Computed values

orthorhombic MgSeO4 (magnesium selenate) (space group Cmcm) by r2SCAN → Mg-site Vzz -1.44 ×10²¹ V/m², Mg quadrupolar asymmetry parameter ηQ 0.28, unsigned quadrupole coupling constant (QCC) of Mg 6.95 MHz, highest Mg NQR frequency 2.05 MHz, Se-site Vzz -1.98 ×10²¹ V/m², Se quadrupolar asymmetry parameter ηQ 0.96
open-framework silicon (Si24), Si self-interstitial (Si_i) by r²SCAN with HSE06 band edges → unpaired electron number in the q = +1 state 1, unpaired electron number in the q = 0 state 0.00, unpaired electron number in the q = -1 state 1
orthorhombic AlGa5P4Sb2 (space group Pmm2) by r2SCAN → lowest zone-centre optic mode frequency (negative when imaginary) 53.46 cm⁻¹
brannerite-type Ti2UO6, (010) surface, film 5.6 angstroms in thickness by PBEsol+U+SOC (remark: doubtful: it includes the strain energy of another functional's geometry) → γ_surf 1.05 J/m²